Computed values

crystal & space group & system & functional & calculated widest band gap in the vicinity of the Fermi level [eV] & calculated HOMO-LUMO gap [eV] \\
\hline
BaSrNCl & R3m & neutral O interstitial, 28-atom cell & HSE06 hybrid DFT & 2.465 & 2.465 \\